First-principles data

Measurements on UCo (I213) find a density of 15.37 g/cm³ (body-centered cubic). When UCo (I213) is calculated with r2SCAN meta-GGA, the formation energy relative to the convex hull is 0.0 meV/atom, the cohesive energy is 5.22 eV per atom, the density of states at the Fermi energy is 0.84 per eV per atom, the γ_band is 3.94 mJ/(mol K²), the crystallographic density D_x is 16.09 g/cm3 and the formation energy per atom including spin-orbit coupling is -0.173 eV per atom. We ran r2SCAN meta-GGA on Sc4NbN5 (Immm) and found that its formation energy relative to the convex hull is 36 meV/atom, its cohesive energy is 6.67 eV per atom, its density of states at the Fermi energy is 0.19 per eV per atom, its γ_band is 4.4 mJ/(mol K²) and its crystallographic density D_x is 5.12 g/cm3. When Cd2GeSiAs4 (I-4) is calculated with r2SCAN+rVV10, the isochoric heat capacity C_V at T = 50 K is 64.8 J/(mol K), the isochoric heat capacity C_V at T = 100 K is 121.6 J/(mol K), the isochoric heat capacity C_V at T = 200 K is 169.6 J/(mol K), the isochoric heat capacity C_V at T = 298 K is 184.8 J/(mol K), the isochoric heat capacity C_V at T = 600 K is 195.2 J/(mol K) and the isochoric heat capacity C_V at T = 1000 K is 198.4 J/(mol K). We ran r2SCAN meta-GGA on Ti3TaFe2 (P4/mmm) and found that its formation energy relative to the convex hull is 40 meV/atom, its cohesive energy is 5.34 eV per atom, its density of states at the Fermi energy is 0.67 per eV per atom, its γ_band is 9.48 mJ/(mol K²), its crystallographic density D_x is 8.31 g/cm3 and its formation energy per atom including spin-orbit coupling is -0.118 eV per atom. We ran r2SCAN meta-GGA on BaAu4Ge3 (P4/mmm) and found that its formation energy relative to the convex hull is 89 meV/atom, its cohesive energy is 3.71 eV per atom, its density of states at the Fermi energy is 0.41 per eV per atom, its γ_band is 7.76 mJ/(mol K²), its crystallographic density D_x is 10.96 g/cm3 and its formation energy per atom including spin-orbit coupling is -0.287 eV per atom. When TiVMoZn (P4mm) is calculated with r2SCAN meta-GGA, the formation energy relative to the convex hull is 55 meV/atom, the cohesive energy is 4.26 eV per atom, the density of states at the Fermi energy is 0.80 per eV per atom, the γ_band is 7.56 mJ/(mol K²) and the crystallographic density D_x is 7.28 g/cm3. When Ti2NiZn3 (P6/mmm) is calculated with r2SCAN meta-GGA, the formation energy relative to the convex hull is 96 meV/atom, the cohesive energy is 3.31 eV per atom, the density of states at the Fermi energy is 0.60 per eV per atom, the γ_band is 8.46 mJ/(mol K²) and the crystallographic density D_x is 6.85 g/cm3. When ScNi4P2 (P42/mnm) is calculated with r2SCAN meta-GGA, the formation energy relative to the convex hull is 0.0 meV/atom, the cohesive energy is 5.06 eV per atom, the density of states at the Fermi energy is 0.68 per eV per atom, the γ_band is 11.20 mJ/(mol K²) and the crystallographic density D_x is 6.75 g/cm3. We ran r2SCAN meta-GGA on ordered CaMg0.5Zn0.5 (P4/mmm) and found that its formation energy relative to the convex hull is 21 meV/atom, its cohesive energy is 1.99 eV per atom, its density of states at the Fermi energy is 0.66 per eV per atom, its γ_band is 3.12 mJ/(mol K²) and its crystallographic density D_x is 2.54 g/cm3. We ran r2SCAN meta-GGA on CaAs2 (P21/m) and found that its vib. entropy (50 K) is 12.0 J/(mol K), its vib. entropy (100 K) is 37.8 J/(mol K), its vib. entropy (200 K) is 79.5 J/(mol K), its vib. entropy (298 K) is 107.1 J/(mol K), its vib. entropy (600 K) is 158.1 J/(mol K) and its vib. entropy (1000 K) is 195.9 J/(mol K). We ran PBEsol+DMFT on ScNi2Al5 (Immm) and found that its Sommerfeld coefficient γ is 5.984 mJ/(mol K²). We ran PBEsol+DMFT on BaSrCuO2Se (I4/mmm) (+1.5% biaxial strain in the (001) plane, other dimensions held) and found that its Sommerfeld coefficient γ is 5.022 mJ/(mol K²).